bromellite (BeO) by r2SCAN shifted to the HSE06 gap => n(0) 1.68, optical dielectric constant 2.81, refractive index at 589 nm 1.69, zero-frequency electronic birefringence Δn(0) 0.013, birefringence (λ = 589 nm) 0.014, Abbe number 110 [measured: refractive index 1.679 (long-wavelength limit, n infinity), electronic permittivity 2.9 (square of refractive index), size of the birefringence 0.014 (single crystal)]
Na2LiP [P63/mmc] by r2SCAN shifted to the HSE06 gap => n(0) 2.47, optical dielectric constant 6.11, refractive index at 589 nm 2.89, zero-frequency electronic birefringence Δn(0) 0.099, birefringence (λ = 589 nm) 0.342, direct absorption edge (α = 1 μm⁻¹) 1.61 eV
U(PO4)Cl [Cmcm] by r2SCAN+U shifted to the HSE06 gap => n(0) 1.84, optical dielectric constant 3.40, refractive index at 589 nm 1.88, zero-frequency electronic birefringence Δn(0) 0.145, birefringence (λ = 589 nm) 0.166, Abbe number 28
Na2NiAlF7 [Imma] by r2SCAN+U shifted to the HSE06 gap => n(0) 1.39, optical dielectric constant 1.94, refractive index at 589 nm 1.40, zero-frequency electronic birefringence Δn(0) 0.005, birefringence (λ = 589 nm) 0.006, Abbe number 98
CeHg2Co3F12 [C2/m] by r2SCAN+U shifted to the HSE06 gap => n(0) 1.72, optical dielectric constant 2.97, refractive index at 589 nm 1.91, zero-frequency electronic birefringence Δn(0) 0.272, birefringence (λ = 589 nm) 0.819, direct absorption edge (α = 1 μm⁻¹) 1.67 eV
Zn3In2O6 [R3m] by r2SCAN shifted to the HSE06 gap => n(0) 1.98, optical dielectric constant 3.92, refractive index at 589 nm 2.10, zero-frequency electronic birefringence Δn(0) 0.021, birefringence (λ = 589 nm) 0.032, direct absorption edge (α = 1 μm⁻¹) 2.28 eV
KVTeO5 [P21/c] by r2SCAN shifted to the HSE06 gap => n(0) 1.97, optical dielectric constant 3.87, refractive index at 589 nm 2.02, zero-frequency electronic birefringence Δn(0) 0.111, birefringence (λ = 589 nm) 0.116, Abbe number 25
Rb3SmCl6 [P21/c] by r2SCAN+rVV10 shifted to the HSE06 gap => n(0) 1.61, optical dielectric constant 2.59, refractive index at 589 nm 1.63, zero-frequency electronic birefringence Δn(0) 0.006, birefringence (λ = 589 nm) 0.006, Abbe number 45
C12H10N2O7S2Zn2 [P-1] by r2SCAN+rVV10 shifted to the HSE06 gap => n(0) 1.86, optical dielectric constant 3.45, refractive index at 589 nm 1.92, zero-frequency electronic birefringence Δn(0) 0.439, birefringence (λ = 589 nm) 0.518, Abbe number 17
Ba2Ag2TeSF2 [P4mm] by r2SCAN shifted to the HSE06 gap => n(0) 2.32, optical dielectric constant 5.39, refractive index at 589 nm 2.50, zero-frequency electronic birefringence Δn(0) 0.034, birefringence (λ = 589 nm) 0.087, direct absorption edge (α = 1 μm⁻¹) 2.30 eV
Fr2LiGaF6 [P-3m1] by r2SCAN shifted to the HSE06 gap => n(0) 1.52, optical dielectric constant 2.30, refractive index at 589 nm 1.52, zero-frequency electronic birefringence Δn(0) 0.002, birefringence (λ = 589 nm) 0.002, Abbe number 90
K3ScSb2 [Ibam] by r2SCAN+rVV10 shifted to the HSE06 gap => n(0) 2.45, optical dielectric constant 6.02, refractive index at 589 nm 3.28, zero-frequency electronic birefringence Δn(0) 0.182, birefringence (λ = 589 nm) 0.991, direct absorption edge (α = 1 μm⁻¹) 2.01 eV
Cs3ScSb2 [Ibam] by r2SCAN+rVV10 shifted to the HSE06 gap => n(0) 2.50, optical dielectric constant 6.25, refractive index at 589 nm 3.27, zero-frequency electronic birefringence Δn(0) 0.170, birefringence (λ = 589 nm) 0.237, direct absorption edge (α = 1 μm⁻¹) 1.63 eV
C5H12ClN3O2 [P21] by r2SCAN+rVV10 shifted to the HSE06 gap => n(0) 1.64, optical dielectric constant 2.69, refractive index at 589 nm 1.66, zero-frequency electronic birefringence Δn(0) 0.127, birefringence (λ = 589 nm) 0.134, Abbe number 55
HgCd4Se5 [R3m] by r2SCAN+rVV10 shifted to the HSE06 gap => n(0) 2.66, optical dielectric constant 7.08, refractive index at 589 nm 2.68, zero-frequency electronic birefringence Δn(0) 0.044, birefringence (λ = 589 nm) 0.092, direct absorption edge (α = 1 μm⁻¹) 1.01 eV
Na3LiNiTeO6 [C2] by r2SCAN+U shifted to the HSE06 gap => n(0) 1.77, optical dielectric constant 3.15, refractive index at 589 nm 1.80, zero-frequency electronic birefringence Δn(0) 0.042, birefringence (λ = 589 nm) 0.046, Abbe number 38
ZrTiIr2Sb2 [Pm] by r2SCAN shifted to the HSE06 gap => n(0) 3.73, optical dielectric constant 14.0, refractive index at 589 nm 4.38, zero-frequency electronic birefringence Δn(0) 0.008, birefringence (λ = 589 nm) 0.025, direct absorption edge (α = 1 μm⁻¹) 2.41 eV
Mn3Fe2V(PO4)6 [P1] by r2SCAN+U shifted to the HSE06 gap => n(0) 1.93, optical dielectric constant 3.72, refractive index at 589 nm 2.08, zero-frequency electronic birefringence Δn(0) 0.043, birefringence (λ = 589 nm) 0.139, direct absorption edge (α = 1 μm⁻¹) 2.40 eV
Na2Mn2TiS6 [C2/m] by r2SCAN shifted to the HSE06 gap => n(0) 2.96, optical dielectric constant 8.76, refractive index at 589 nm 3.01, zero-frequency electronic birefringence Δn(0) 0.943, birefringence (λ = 589 nm) 1.320, direct absorption edge (α = 1 μm⁻¹) 1.48 eV
Cs4IrO4 [I4/m] by r2SCAN+rVV10 shifted to the HSE06 gap => n(0) 1.97, optical dielectric constant 3.90, refractive index at 589 nm 2.06, zero-frequency electronic birefringence Δn(0) 0.189, birefringence (λ = 589 nm) 0.209, direct absorption edge (α = 1 μm⁻¹) 2.87 eV
Bi4Ti3O12 [Aea2] by r2SCAN shifted to the HSE06 gap+SOC => n(0) 2.41, optical dielectric constant 5.81, refractive index at 589 nm 2.51, zero-frequency electronic birefringence Δn(0) 0.046, birefringence (λ = 589 nm) 0.059, Abbe number 19 [measured: Bi4Ti3O12 (phase not stated): refractive index 2.6725 (at 589 nm)]
Y6TcO12 [R-3] by r2SCAN shifted to the HSE06 gap => n(0) 2.16, optical dielectric constant 4.65, refractive index at 589 nm 2.22, zero-frequency electronic birefringence Δn(0) 0.052, birefringence (λ = 589 nm) 0.029, direct absorption edge (α = 1 μm⁻¹) 1.75 eV
SrSb2S4 [Cc] by r2SCAN+rVV10 shifted to the HSE06 gap => n(0) 2.86, optical dielectric constant 8.18, refractive index at 589 nm 3.23, zero-frequency electronic birefringence Δn(0) 0.125, birefringence (λ = 589 nm) 0.223, direct absorption edge (α = 1 μm⁻¹) 2.45 eV
Li3CmI6 [C2] by r2SCAN+rVV10 shifted to the HSE06 gap => n(0) 2.01, optical dielectric constant 4.02, refractive index at 589 nm 2.06, zero-frequency electronic birefringence Δn(0) 0.017, birefringence (λ = 589 nm) 0.020, Abbe number 24
Na2Cu2TeO6 [C2/m] by r2SCAN shifted to the HSE06 gap => n(0) 1.83, optical dielectric constant 3.37, refractive index at 589 nm 1.88, zero-frequency electronic birefringence Δn(0) 0.282, birefringence (λ = 589 nm) 0.336, Abbe number 22
C7H13N3 [P-1] by r2SCAN+rVV10 shifted to the HSE06 gap => n(0) 1.66, optical dielectric constant 2.77, refractive index at 589 nm 1.68, zero-frequency electronic birefringence Δn(0) 0.140, birefringence (λ = 589 nm) 0.153, Abbe number 48
K2TeI2Cl4 [I4/m] by r2SCAN+rVV10 shifted to the HSE06 gap => n(0) 2.18, optical dielectric constant 4.75, refractive index at 589 nm 2.43, zero-frequency electronic birefringence Δn(0) 0.422, birefringence (λ = 589 nm) 0.767, direct absorption edge (α = 1 μm⁻¹) 2.85 eV
C21H30AgF6Sb [R3] by r2SCAN+rVV10 shifted to the HSE06 gap => n(0) 1.67, optical dielectric constant 2.78, refractive index at 589 nm 1.69, zero-frequency electronic birefringence Δn(0) 0.076, birefringence (λ = 589 nm) 0.089, Abbe number 40
NaLi3Th2Se6 [C2/m] by r2SCAN shifted to the HSE06 gap => n(0) 2.44, optical dielectric constant 5.96, refractive index at 589 nm 2.63, zero-frequency electronic birefringence Δn(0) 0.122, birefringence (λ = 589 nm) 0.142, direct absorption edge (α = 1 μm⁻¹) 2.84 eV
RbCON4H [P-1] by r2SCAN shifted to the HSE06 gap => n(0) 1.62, optical dielectric constant 2.63, refractive index at 589 nm 1.64, zero-frequency electronic birefringence Δn(0) 0.284, birefringence (λ = 589 nm) 0.306, Abbe number 40
C11H15NO2 [P21] by r2SCAN+rVV10 shifted to the HSE06 gap => n(0) 1.72, optical dielectric constant 2.95, refractive index at 589 nm 1.75, zero-frequency electronic birefringence Δn(0) 0.169, birefringence (λ = 589 nm) 0.198, Abbe number 25
Cs2RuBr6 [I4/mmm] by r2SCAN+rVV10 shifted to the HSE06 gap => n(0) 2.08, optical dielectric constant 4.32, refractive index at 589 nm 2.28, zero-frequency electronic birefringence Δn(0) 0.093, birefringence (λ = 589 nm) 0.174, direct absorption edge (α = 1 μm⁻¹) 2.59 eV